Simulation summary

Ti₃Mo [#71] by DFT (r2SCAN) -> unit-cell volume (8 atoms) 133.0 Å³